Simulation summary

crystal  symmetry  system  method  remark  result  observed
Sr₃ScV₂O₉ (strontium scandium vanadium oxide)  P3̄m1  -  r2SCAN+U  -  E_form -3.13 eV per atom  -
Y-Rh-Au compound Y₃Rh₂Au  P4/mmm  -  r2SCAN meta-GGA  -  density of states at the Fermi energy 0.56 per eV per atom  -
Ca2CdI6  C2/m  sheet, 3 layers  r2SCAN+D3(BJ)  -  cleaving energy 0.18 J/m²  -
Sr₂NiF₈ (strontium nickel fluoride)  C2/m  -  HSE06 hybrid DFT  -  calculated Eg (direct) 3.14 eV; calculated SOC-corrected band gap 3.14 eV  -
Mg-Hf-Pt compound MgHf₂Pt₃  Imma  -  r2SCAN meta-GGA  -  density of states at the Fermi energy 0.53 per eV per atom  -
Rb₂NbNiS₄ (rubidium niobium nickel sulfide)  Fddd  -  r2SCAN+rVV10 shifted to the HSE06 gap  -  static refractive index n(0) 2.09; electronic part of the relative permittivity (εel) 4.38; 589 nm refractive index 2.19; static electronic birefringence 0.299; optical birefringence at 589 nm 0.363; energy at which direct absorption first reaches 1 per micrometre 2.68 eV  -
LaSn  Cmcm  -  GGA-PBEsol  -  lowest optical phonon frequency at Γ (imaginary shown as negative) 73.46 cm^-1; electron-phonon coupling strength λ 0.309; mean free path of electrons at room temperature 4.966 nm  -
Co-Ni compound CoNi₃  P4/nmm  -  r2SCAN meta-GGA  -  elastic modulus c11 396 GPa; elastic modulus c12 90.8 GPa; elastic modulus c13 171 GPa; elastic modulus c33 310 GPa; elastic modulus c44 150 GPa; elastic modulus c66 64.8 GPa  -
Au4ZnCdO8  F-43m  -  r2SCAN meta-GGA  doubtful: the cells may be in different spin or electronic states, so their differences needn't come from the stated change  electronic density of states near the Fermi level (within about 0.4 eV) 0.856 states/eV per atom  -
Rb₄SnBr₆ (rubidium tin bromide)  R3̄c  -  r2SCAN+rVV10  -  mean energy of the filled bromine 4p states measured from the valence band edge -2.03 eV  -
ZrSe₂ (zirconium selenide)  R3̄m  -  r2SCAN+rVV10  -  energy above hull (E_hull) 10 meV/atom; cohesive energy 5.35 eV per atom; density ρ 5.23 g/cc  ZrSe2 (P-3m1): cohesive energy 5.09 eV per atom (heats of formation), density 5.47 g/cm³
Zr-Ni-In compound ZrNiIn₂  Cmcm  -  r2SCAN meta-GGA  -  elastic modulus c44 58.3 GPa; elastic modulus c55 99.1 GPa; elastic modulus c66 50.4 GPa  -
ordered NbAs₀.₂₅P₀.₇₅  C2  -  HSE06 hybrid DFT  -  Debye temperature derived from elastic moduli 532.6 K  -
La-Cu-Sn compound La₃Cu₂Sn₃  Cmcm  -  r2SCAN meta-GGA  -  average Bader charge of La 1.32 e; average Bader charge of Cu -0.50 e; average Bader charge of Sn -0.98 e  -
Fe₂WSi (iron tungsten silicide)  P4/mmm  -  r2SCAN meta-GGA  The state that began with all its spins parallel has lost its moments, and lies 108 meV per spin above this order in r2SCAN, which is far less than parallel spins do in the model. So its spins don't follow the model, and none of these values can be relied on  antiferromagnetic ordering temperature 843 K; molecular-field ordering temperature 1130 K; paramagnetic Curie–Weiss temperature -720 K; bandwidth of the spin-wave dispersion 458 meV; maximum magnon propagation speed 85 km s⁻¹  -
MnRuIrSi (manganese ruthenium iridium silicide)  F4̄3m  -  r2SCAN with spin–orbit coupling  -  MAE density -1.05 MJ/m³; magnetocrystalline anisotropy energy -0.34 meV per magnetic atom  -
BaYAgO₃ (barium yttrium silver oxide)  P2₁/m  (011) slab, Ba termination above O and AgO  r2SCAN meta-GGA  -  specific surface energy 0.64 J/m²  -
ThAm₂O₆ (thorium americium oxide)  P3̄m1  -  r2SCAN meta-GGA  -  nearest-neighbour bond length d(Am–O) 2.30 Å; nearest-neighbour bond length d(Th–O) 2.38 Å  -
YCuMg₁₄O₁₆ (yttrium copper magnesium oxide)  P4/mmm  -  r2SCAN meta-GGA  -  nearest-neighbour bond length d(Mg–O) 2.02 Å; nearest-neighbour bond length d(Cu–O) 2.13 Å; nearest-neighbour bond length d(Y–O) 2.13 Å  -
Sc₆P₃Se₂S  C2/m  -  r2SCAN meta-GGA  -  Fermi-level DOS projected onto Sc 3d orbitals (per eV per Sc atom) 0.65; Fermi-level DOS projected onto P 3p orbitals (per eV per P atom) 0.056; Fermi-level DOS projected onto Se 4p orbitals (per eV per Se atom) 0.072; Fermi-level DOS projected onto S 3p orbitals (per eV per S atom) 0.062  -
W₂CoB₂ (tungsten cobalt boride)  Immm  -  r2SCAN meta-GGA  -  elastic shear modulus 228 GPa; E-modulus 564 GPa; transverse contraction ratio 0.24; density ρ 14.7 g/cc; B 359 GPa; universal anisotropy index A^U 0.13  -
Fe (110)/rock salt-structured HfN (001) stack  -  -  r2SCAN+rVV10  -  interfacial cleavage energy 3.35 J/m²; adhesion energy Wad (capped at twice the metal's surface energy) 3.35 J/m²; contact angle θ 79.6 degrees; interface spacing 2.26 Å  -
ordered CaZn₁.₅Cd₀.₅GaAl  C2  -  GGA-PBEsol  -  E_form -0.31 eV per atom  -
Na2Ca3Si6O16  P-1  N on O's site, site 2i at 0.28 0.02 0.54  r2SCAN with HSE06 band edges  -  number of unpaired electrons per defect of charge 0 1; number of unpaired electrons per defect of charge -1 0.00  -
BaCu8Mg2V6O26  Pm  -  r2SCAN meta-GGA  -  conduction-band effective mass along a 11 mₑ; effective mass of electrons along the crystallographic b axis 24 mₑ  -
LaAu4Ga3  P4/mmm  -  PET-OMAD-S (machine-learned potential)  without LO-TO splitting  ω_max(Γ) 218 cm^-1  -
YPSe  Pnma  -  r2SCAN meta-GGA  -  energy above hull (E_hull) 0.0 meV/atom; cohesive energy 5.00 eV per atom; density ρ 5.07 g/cc  -
Cs₂TaSeBr₅  I4mm  -  r2SCAN+rVV10  -  electron band mass 1.60 mₑ  -
Nb-Au-Ag compound NbAu₂Ag  R3m  (112̄0) slab, 8.7 Å thick film  MACE-MPA-0 (machine-learned potential)  -  specific surface energy 1.16 J/m²  -
Cu₃VSeS₃  R3m  -  r2SCAN meta-GGA  signs depend on the cell's orientation  piezoelectric stress constant (e15) -0.06 C/m2; piezoelectric stress constant (e22) -0.10 C/m2; piezoelectric stress constant (e31) -0.06 C/m2; piezoelectric stress constant (e33) 0.09 C/m2  -
Tl2LuSc5Te10  C2/m  (401) surface  r2SCAN meta-GGA  perhaps lowered by a distortion  specific surface energy 0.36 J/m²  -
CuMoO₄-III  P1̄  -  HSE06 hybrid DFT  -  max abs(m) in Cu atomic spheres 0.76 μB  -